Calculated properties

formula; space group; system; method; result
Ba3Ni2Sn7; Cmmm, orthorhombic; -; r2SCAN; DOS at E_F with SOC 0.59 per eV per atom
Ca4Ni4Si3Ge; R3, rhombohedral; +1.5% isotropic strain within the (0001) plane; HISS; "average DOS within approximately ±0.4 eV of the Fermi level 0.226 states/eV per atom; E_strained − E_unstrained 3.699 meV/atom; mean in-plane stress σ_∥ (positive = tensile) 2.010 GPa"
FrBaSb; Pnma, orthorhombic; -; r2SCAN+rVV10; formation enthalpy -1.0 eV/atom
Ca3Pt2Zn4; C2/m, monoclinic; -; r2SCAN; compression modulus 52 GPa